Simulation summary

strontium iron zinc fluoride (Sr₂Fe₂Zn₅F₁₈) in P-1, no. 2; PBE+U; conventional cell volume 358.6 Å³; number of atoms in the cell 27
InB₃P₂As₂ in Amm2, no. 38; HSE06; unit cell volume (Z = 2) 256.3 Å³
tantalum tungsten vanadium phosphide (TaWVP₃) in Cm, no. 8; r²SCAN; volume of the unit cell (12 atoms) 174.9 Å³
iron zirconium fluoride (FeZrF₆) in P-1, no. 2; r2SCAN+U; unit cell volume 123.7 Å³; number of formula units Z 1
samarium niobium oxide (SmNbO₄) in C2/c, no. 15; revPBE; unit-cell volume 328.8 Å³; number of formula units Z 4
YIn6GaN8 in P3m1; PET-OMAD-S (machine-learned potential); cell volume V (Z = 1) 244.9 Å³
Ag₈Au₂Sn₂Bi₃Sb in Fmm2, no. 42; r²SCAN; cell volume (Z = 4) 1378 Å³; volume per atom 21.53 Å³
tin lead fluoride (Sn₃PbF₈) in Pm-3m, no. 221; PBEsol; unit cell volume 197.1 Å³; number of atoms in the cell 12
rubidium sodium gadolinium chloride (Rb₂NaGdCl₆) in I4/m, no. 87; r²SCAN; unit cell volume 601.8 Å³; number of atoms in the cell 20
Au-Cu compound AuCu in P-6m2, no. 187; EAM (force field); unit cell volume (2 atoms) 29.26 Å³
GeHfO4 in P21; PBE; volume of the unit cell (Z = 2) 306.9 Å³
Co-Ni-Al compound CoNi₂Al in R-3m, no. 166; PBE; unit cell volume (hexagonal axes) 140.1 Å³; number of atoms in the cell 12
beta-PtAl; EAM (force field); unit cell volume (Z = 1) 30.84 Å³
Mg2HfPt3 in P4/mmm; PBEsol; unit-cell volume 98.68 Å³; number of formula units Z 1
CuAu-ordered AlGaAs₂ in P-4m2, no. 115; r²SCAN; volume of the conventional unit cell (4 atoms) 91.24 Å³
HfTiV2O8 in Cmm2; PBEsol; volume of the conventional unit cell 252.2 Å³; number of atoms in the cell 24; volume per atom 10.51 Å³
Li₃SbS₄ in Pmn2₁, no. 31; r²SCAN; volume of the conventional unit cell 351.2 Å³; number of atoms in the cell 16; volume per atom 21.95 Å³
lanthanum sulfide (La₅S₇) in C2/m, no. 12; r²SCAN; volume of the conventional unit cell 650.2 Å³; number of formula units Z 2
tin lead telluride (Sn₃PbTe₄) in Pm-3m, no. 221; MS1; conventional cell volume (Z = 1) 257.1 Å³
Lu-Co-Ru compound Lu₂Co₁₅Ru₂ in R-3m, no. 166; PBEsol; volume of the unit cell (hexagonal axes) 697.1 Å³; number of atoms in the cell 57
Pt-Zn compound Pt₅Zn in P4/mmm, no. 123; vdW-DF-cx; cell volume (6 atoms) 89.03 Å³
CuPTe2 in P-4m2; SevenNet-0 (machine-learned potential); cell volume V 104.8 Å³; number of formula units Z 1
low cristobalite (SiO₂); r2SCAN+rVV10; cell volume V (Z = 4) 161.5 Å³
LiInVCl6 in P-31c; r2SCAN+U; volume of the conventional unit cell 408.6 Å³; number of atoms in the cell 18
In3As2Sb in P3m1; PBEsol; unit cell volume 181.7 Å³; number of formula units Z 1
Fe3Pt2 in I4/mmm; PET-OMat-S (machine-learned potential); unit cell volume (10 atoms) 134.9 Å³
Mo₂NbSe₂Te₄ in P3m1, no. 156; r2SCAN+rVV10; volume of the conventional unit cell 227.5 Å³; number of formula units Z 1
Hf₂TiSe₄Te₂ in P3m1, no. 156; r2SCAN+D3(BJ); cell volume V 232.9 Å³; number of atoms in the cell 9
copper telluride (Cu₂Te) in P6₃/mmc, no. 194; PET-OMAD-S (machine-learned potential); volume of the conventional unit cell 113.0 Å³; number of formula units Z 2; volume per atom 18.83 Å³
KO₂Cl in Cmcm, no. 63; MS1; unit-cell volume 301.1 Å³; number of atoms in the cell 16
vanadium rhodium silicide (V₆RhSi) in Pm-3, no. 200; PET-OMAD-S (machine-learned potential); unit cell volume (Z = 1) 102.5 Å³
Ti-Nb-Mo-Al compound TiNbMoAl in P4mm, no. 99; r²SCAN; unit-cell volume (4 atoms) 65.63 Å³